formula  space group  theory  result
C3W2Zr2  C2/m, #12  r2SCAN  density of states at the Fermi level with spin-orbit coupling 0.37 per eV per atom; atomization energy per atom with SOC 7.61 eV atom⁻¹
AuBa4  Pm-3m, #221  r2SCAN  density of states at the Fermi level with spin-orbit coupling 0.67 per eV per atom
MgPdSn2Sr  P4/nmm, #129  r2SCAN  density of states at the Fermi level with spin-orbit coupling 0.40 per eV per atom
Al3NiTa2  R-3m, #166  r2SCAN  density of states at the Fermi level with spin-orbit coupling 0.48 per eV per atom; atomization energy per atom with SOC 5.58 eV atom⁻¹
Cu4TeSe3  Pmn21  r2SCAN  density of states at the Fermi level with spin-orbit coupling 0.70 per eV per atom
GaHf  I4_1/amd, #141  r2SCAN  density of states at the Fermi level with spin-orbit coupling 0.40 per eV per atom
Ga2Sn3Sr2  C2/m, #12  r2SCAN  density of states at the Fermi level with spin-orbit coupling 0.31 per eV per atom
Au3Ba6O  Cmc2_1, #36  r2SCAN  density of states at the Fermi level with spin-orbit coupling 0.73 per eV per atom
Ag2Au4Ba  I4/mmm, #139  r2SCAN  density of states at the Fermi level with spin-orbit coupling 0.36 per eV per atom
AlBi12O20  I23, #197  r2SCAN  density of states at the Fermi level with spin-orbit coupling 0.38 per eV per atom
Ge6Mg4Pt7  Im-3m, #229  r2SCAN  density of states at the Fermi level with spin-orbit coupling 0.22 per eV per atom
GaIr4La2Sb3  P-4m2, #115  r2SCAN  density of states at the Fermi level with spin-orbit coupling 0.56 per eV per atom
Zr3Au4Al2  C2/m  r2SCAN  density of states at the Fermi level with spin-orbit coupling 0.45 per eV per atom
Ca6RhBi2  P-62m  r2SCAN+rVV10  density of states at the Fermi level with spin-orbit coupling 0.27 per eV per atom
MnAu14Al  P4/mmm  r2SCAN  density of states at the Fermi level with spin-orbit coupling 0.32 per eV per atom
CHf2N  P4/mmm, #123  r2SCAN  density of states at the Fermi level with spin-orbit coupling 0.21 per eV per atom; atomization energy per atom with SOC 7.66 eV atom⁻¹
Al3Au4Ca  P4/mmm, #123  r2SCAN  density of states at the Fermi level with spin-orbit coupling 0.35 per eV per atom
AuCuSb4  P2_1/c, #14  r2SCAN  density of states at the Fermi level with spin-orbit coupling 0.40 per eV per atom
NSc4Sn2  I4/mmm, #139  r2SCAN  density of states at the Fermi level with spin-orbit coupling 0.75 per eV per atom
PaRb4Sc3Se8  R-3m, #166  r2SCAN+rVV10  density of states at the Fermi level with spin-orbit coupling 0.56 per eV per atom
Sr2Au4In2Ga  I4/mmm  r2SCAN  density of states at the Fermi level with spin-orbit coupling 0.34 per eV per atom
PtSiSm  I4_1md, #109  r2SCAN  density of states at the Fermi level with spin-orbit coupling 0.59 per eV per atom
Sn3Ti12Zn  Pmmm, #47  r2SCAN  density of states at the Fermi level with spin-orbit coupling 0.81 per eV per atom
ordered W0.5Mo0.5  C2/m, #12  r2SCAN  density of states at the Fermi level with spin-orbit coupling 0.41 per eV per atom
AsInTe2Y4  P2/m, #10  r2SCAN+rVV10  density of states at the Fermi level with spin-orbit coupling 0.24 per eV per atom
Ge4Ta3Zr2  P2_1/c, #14  r2SCAN  density of states at the Fermi level with spin-orbit coupling 0.34 per eV per atom
ordered Hf2.5Zr2.5Sb3  Amm2, #38  r2SCAN  density of states at the Fermi level with spin-orbit coupling 0.69 per eV per atom
LaPd2Pt3  P6/mmm  r2SCAN  density of states at the Fermi level with spin-orbit coupling 0.73 per eV per atom
W2MoMn3B4  Amm2  r2SCAN  density of states at the Fermi level with spin-orbit coupling 0.31 per eV per atom
CrS6Ta2  C2/m, #12  r2SCAN+rVV10  density of states at the Fermi level with spin-orbit coupling 0.26 per eV per atom; atomization energy per atom with SOC 5.32 eV atom⁻¹
Ir2SrZn9  I4_1/amd, #141  r2SCAN  density of states at the Fermi level with spin-orbit coupling 0.40 per eV per atom
Ce2K2PuS6  C2/m, #12  r2SCAN+rVV10  density of states at the Fermi level with spin-orbit coupling 1.40 per eV per atom